Computed values

DFT (r2SCAN) predicts that CrMn2AsN in I-42m has a ΔEf of -0.46 eV/atom. r2SCAN+rVV10 gives delafossite PtCoO2(01-12) deposited on hexagonal NbN(10-10) an interface separation energy of 2.57 J/m^2, a shortest interatomic distance across the interface of 1.98 Å and a Φ(film) − Φ(substrate) of -0.42 eV. DFT (PBEsol) gives NbRh2 in Fd-3m a DOS within ~0.2 eV of EF of 1.438 states/eV per atom, a Hill-averaged shear modulus GH of 113.8 GPa, a VRH-averaged elastic modulus E of 298.1 GPa, an elastic constant C11 of 374.6 GPa, an elastic constant C12 of 205.4 GPa and an elastic constant C44 of 138.7 GPa. HSE06 + SOC predicts that electrons in TlAsF6 in R-3 has a S (300 K, doping 1e+18 cm⁻³) of -569 μV K⁻¹, a S (300 K, doping 1e+19 cm⁻³) of -372 μV K⁻¹, a S (300 K, doping 1e+20 cm⁻³) of -185 μV K⁻¹ and a S (300 K, doping 1e+21 cm⁻³) of -56 μV K⁻¹. DFT (PBEsol) predicts that IrNiCu2 in P4mm has a DOS within ~0.2 eV of EF of 1.043 states/eV per atom, a mean Fermi speed of 2.794 10⁵ m/s, a Hill-averaged shear modulus GH of 89.31 GPa, a VRH-averaged elastic modulus E of 236.2 GPa, an elastic constant C11 of 360.7 GPa and an elastic constant C12 of 151.1 GPa. DFT (r2SCAN) gives Sc6RhZn5 in Cmmm a density of states at the Fermi level of 0.57 per eV per atom. r2SCAN+rVV10 predicts that recoil-free γ-ray resonance absorption by gadolinium-155 in Na3GdBr6 in P21/c has a Gd Mössbauer isomer shift with respect to a source in SmPd3 of 0.52 mm/s, a quadrupole coupling eQV_zz at the Gd site of -0.98 mm/s, an electric field gradient Vzz at Gd of -2.23 ×10²¹ V/m² and an EFG asymmetry parameter η at the Gd site of 0.55. DFT (r2SCAN) predicts that CaCu3Ga4 in P4/mmm has an imaginary part of the dielectric constant due to interband transitions at 3 eV of 11 and an imaginary part of the dielectric constant due to interband transitions at 5 eV of 5.1. HSE06 + SOC gives InxGa1−xAs (x = 0.625)/In0.625Al0.125Ga0.25As0.0625P0.9375, coherently strained to (001)-oriented In0.625Al0.375As a CBO (second layer − the first layer) of 0.563 eV, a VBO (first layer − the second layer) of 0.296 eV, a computed band gap of the first layer of 0.514 eV and a computed band gap of the second layer of 1.37 eV. DFT (r2SCAN) gives CuCr4VSe8 in F-43m an elastic tensor component C11 of 114 GPa, an elastic tensor component C12 of 62.0 GPa and an elastic tensor component C44 of 37.5 GPa. r2SCAN+U predicts that nickel(II) selenate in Cmcm has a magnetization M of 0.00 μ_B/atom. G₀W₀@r2SCAN gives Al2SiTe in I-42d (start: r²SCAN) a smallest direct quasiparticle gap from G0W0 on top of r2SCAN of 1.84 eV and a G₀W₀/r²SCAN gap difference Eg(direct) − Eg(fundamental) of 0.00 eV.